First-principles data

Q: What does r2SCAN+rVV10 give for amorphous zirconium aluminum oxide (Zr0.94Al0.06O1.97) (remark: a learned potential made the glass)?
A: The density is 5.402 g/cc, the Young modulus is 142.634 GPa, the average cation CN is 6.471, the average distance between bonded atoms is 2.120 Å and the formation energy relative to the pure elements is -3.642 eV/atom.

Q: What does r²SCAN give for Ag2 Ca1 Mg9 [I4_1/amd, #141]?
A: The volume is 23 Å³/atom.

Q: What does r²SCAN give for Ir1 Mg1 P1 [Pnma, #62]?
A: The ρλ product along the least favorable axis is 30.0 ×10⁻¹⁶ Ω m².

Task: estimate the HSE06, as a correction to r2SCAN result for O9 Ta2 Zn4(0001) [P-3c1, #165].
Answer: surface electron affinity χ calculated with HSE06 2.17 eV and HSE06 ionization potential of the most stable surface 6.97 eV

Task: estimate the AM05 result for Si3 Ti2 V1 [Amm2, #38].
Answer: volume 14 Å³/atom

Task: estimate the r2SCAN+rVV10 result for ordered Mg0.2Hg0.8Se(101) [I-4m2, #119] (outermost layer Hg, subsurface Se and Hg and, on the other side, outermost layer Se, subsurface Hg, Se and Mg).
Answer: γ_avg 0.41 J/m^2 and azimuthally averaged mean surface stress (tensile > 0) 0.2 N/m

Q: What does r²SCAN give for amorphous Si88P7Al5 oxide (remark: a learned potential made the glass)?
A: The DC dielectric constant is 4.037.

Q: What does HSE give for Au2 Sr1 Zr1 [P4/mmm, #123]?
A: The electronic density of states near the Fermi level (within about 0.2 eV) is 0.632 states/eV per atom, the ⟨v_F⟩ is 4.506 10⁵ m/s, the Hill-averaged shear modulus G_H is 28.43 GPa, the polycrystalline Young's modulus (Hill) is 75.93 GPa, the elastic stiffness constant C11 is 106.5 GPa and the elastic stiffness constant C12 is 73.43 GPa.

Task: estimate the r²SCAN result for Al1 Pd6 Se2 [I4mm, #107].
Answer: a-axis resistivity at 300 K 65 uOhm cm and c-axis resistivity at 300 K 150 uOhm cm

Q: What does r2SCAN+rVV10 give for hafnium(0001) (P6_3/mmc)/BaCu2O2(100) (I4_1/amd)?
A: The closest atomic contact across the interface is 1.98 Å and the interfacial dipole is 2.43 eV.

Q: What does r²SCAN give for Cd1 Mg2 O8 Pt2 Zn1 [Imm2, #44] (uniaxial ε_[010] = +1%, ε_⊥ = 0)?
A: The calculated bandgap energy is 1.4 eV.

Task: estimate the r2SCAN+rVV10 result for Cr1 P1 S3 Se1 [C2/m, #12].
Answer: c_v at 298 K 0.497 kJ/(kg K)

Q: What does r²SCAN give for Pt5 Ta1 Zn4 [P4/mmm, #123]?
A: The stiffness coefficient c11 is 354 GPa, the stiffness coefficient c12 is 110 GPa, the stiffness coefficient c13 is 168 GPa, the stiffness coefficient c33 is 255 GPa, the stiffness coefficient c44 is 94.4 GPa and the stiffness coefficient c66 is 61.3 GPa.

Q: What does r²SCAN give for Cd1 N4 Ta2 [Fd-3m, #227]?
A: The volume is 13 Å³/atom.

Q: What does r²SCAN give for B2 Ti2 V1 [P4/mbm, #127]?
A: The plasma energy ħω_p is 2.41 eV, the r.m.s. Fermi speed is 2.21 ×10⁵ m/s, the λ × ρ_0 is 19.9 ×10⁻¹⁶ Ω m², the ħω_p,min is 1.96 eV, the Drude plasma energy (maximum over directions) is 2.61 eV and the product of resistivity and electron mean free path along the most favourable axis is 16.9 ×10⁻¹⁶ Ω m².

Task: estimate the r2SCAN+rVV10 result for Cmcm TiSi2(010) on Fm-3m SrO(100).
Answer: closest atomic contact across the interface 2.11 Å and interfacial dipole 3.12 eV